DFT results

formula & symmetry & functional & result \\
\hline
orthorhombic GaN & Cmc2$_1$ & DFT-LDA & conventional cell volume (Z = 4) 91.97 Å³ \\
Fe2CoAuN & P4/mmm & DFT (r2SCAN) & cell volume (Z = 1) 57.85 Å³ \\
monoclinic NaCeAgSe$_3$ & P2$_1$/m & r2SCAN+rVV10 & conventional cell volume 306.1 Å³; number of formula units Z 2 \\
hexagonal Rb$_2$KAs & P6$_3$/mmc & hybrid DFT (HSE06) & cell volume V (Z = 2) 329.1 Å³ \\
rhombohedral Mo$_2$RuCo$_3$ & R$\bar{3}$m & DFT (r2SCAN) & unit cell volume (hexagonal axes) 232.5 Å³; number of formula units Z 3 \\
CaAu6Al3 & P1 & DFT (r2SCAN) & volume of the conventional unit cell (Z = 1) 192.2 Å³ \\
triclinic CoNb$_2$S$_6$ & P$\bar{1}$ & r2SCAN+rVV10 & cell volume V (18 atoms) 342.2 Å³; volume per atom 19.01 Å³ \\
cubic RbLiHgTe & F$\bar{4}$3m & DFT (PBEsol) & conventional cell volume (16 atoms) 486.0 Å³ \\
hexagonal PbHfO$_3$ & P6$_3$/mmc & DFT (r2SCAN) & unit-cell volume 435.8 Å³; number of atoms in the cell 30 \\
LaRuZnB2 & I-4m2 & DFT (r2SCAN) & conventional cell volume (Z = 2) 150.8 Å³ \\
Na3Ni2RuO6 & C2/m & r2SCAN+U & volume of the conventional unit cell 251.8 Å³; number of formula units Z 2; volume per atom 10.49 Å³ \\
monoclinic Fe$_2$Pt$_3$Ni$_2$ & Cm & EAM (force field) & volume of the unit cell 172.6 Å³; number of formula units Z 2; volume per atom 12.33 Å³ \\
tetragonal MgNi$_4$Be$_3$ & P4/mmm & DFT (r2SCAN) & volume of the unit cell 78.80 Å³; number of atoms in the cell 8 \\
orthorhombic YInSe$_2$ & Amm2 & DFT (PBEsol) & unit cell volume (8 atoms) 186.5 Å³ \\
orthorhombic NiMgGa & Amm2 & r2SCAN+rVV10 & volume of the conventional unit cell (Z = 4) 192.8 Å³ \\
rhombohedral Mg$_8$AlV$_{15}$O$_{32}$ & R$\bar{3}$m & r2SCAN+U & unit cell volume (hexagonal axes, Z = 3) 1784 Å³; volume per atom 10.62 Å³ \\
tetragonal ScAgGa$_2$ & P4/mmm & optB86b-vdW & volume of the conventional unit cell (Z = 1) 69.74 Å³ \\
tetragonal AgMg$_2$GaTe$_4$ & I$\bar{4}$2m & r2SCAN+rVV10 & conventional cell volume (Z = 2) 508.3 Å³; volume per atom 31.77 Å³ \\
orthorhombic LaGaSb$_2$ & Cmcm & r2SCAN+rVV10 & unit cell volume (16 atoms) 448.6 Å³ \\
tetragonal ScPS & P4/nmm & hybrid DFT (HSE06) & cell volume 98.27 Å³; number of atoms in the cell 6 \\
cubic TiCoGe & F$\bar{4}$3m & DFT (r2SCAN) & unit cell volume (Z = 4) 178.0 Å³ \\
fluorite-type PtAl$_2$ & - & DFT (PBEsol) & unit cell volume 205.0 Å³; number of atoms in the cell 12 \\
tetragonal Ga$_2$SnTe & I$\bar{4}$2d & DFT (r2SCAN) & unit-cell volume 479.4 Å³; number of atoms in the cell 16 \\
ilmenite-type CaPbO$_3$ & R$\bar{3}$ & r2SCAN+rVV10 & conventional cell volume (hexagonal axes) 429.0 Å³; number of formula units Z 6 \\